monoclinic Ca2(C2O4)Cl2·2H2O (space group C2/m) by r2SCAN -> average net Bader charge per Ca atom 1.66 e, average net Bader charge per H atom 0.61 e, average net Bader charge per C atom 1.75 e, average net Bader charge per O atom -1.29 e, average net Bader charge per Cl atom -0.77 e
Si2H6S (space group Pbcn) by r2SCAN+rVV10 -> average net Bader charge per Si atom 2.73 e, average net Bader charge per H atom -0.68 e, average net Bader charge per S atom -1.41 e
C16H12FeO2Se (space group P-1) by r2SCAN+rVV10 -> average net Bader charge per Fe atom 0.86 e, average net Bader charge per C atom 0.04 e, average net Bader charge per O atom -1.20 e, average net Bader charge per Se atom 0.09 e
monoclinic Ru2SeS3 (space group P21) by r2SCAN -> average net Bader charge per Ru atom 0.60 e, average net Bader charge per Se atom -0.08 e, average net Bader charge per S atom -0.38 e
orthorhombic tantalum chromium silicide Ta3Cr8Si8 (space group Pnma) by r2SCAN -> average net Bader charge per Ta atom 0.98 e, average net Bader charge per Cr atom 0.51 e, average net Bader charge per Si atom -0.87 e
triclinic (C8H12N2)(C2H2O4) (space group P-1) by r2SCAN+rVV10 -> average net Bader charge per C atom 0.56 e, average net Bader charge per H atom 0.14 e, average net Bader charge per O atom -1.23 e, average net Bader charge per N atom -1.32 e
tetragonal Tl2TeI2Br4 (space group I4/m) by r2SCAN+rVV10 -> average net Bader charge per Tl atom 0.70 e, average net Bader charge per Te atom 1.25 e, average net Bader charge per I atom -0.35 e, average net Bader charge per Br atom -0.49 e
monoclinic Cd2P6O17 (space group P21/c) by r2SCAN -> average net Bader charge per Cd atom 1.52 e, average net Bader charge per P atom 3.88 e, average net Bader charge per O atom -1.55 e